- tetragonal CH4N2Se (P-421m, #113): HSE06+D3 CBM effective mass 1.89 m_0
- orthorhombic Ga3AlPAs3 (Pmm2, #25): DFT-r2SCAN (remark: doubtful) CBM effective mass 0.11 m_0